LDA predicts that Lu2Fe3NiB4C2 (C222) has a unit cell volume (24 atoms) of 242.8 Å³.
HSE06 predicts that Nb11V (Cmmm) has a unit cell volume of 419.1 Å³ and a number of atoms in the cell of 24.
r2SCAN gives Mn9Al (C2221) a unit cell volume (40 atoms) of 556.4 Å³.
PBE predicts that Pt2Ge (Fm-3m) has a unit cell volume (Z = 4) of 203.9 Å³.